Computed values

K3LiPb2O6 (C2/m) / r²SCAN+rVV10 / volume 14.6 Å³/atom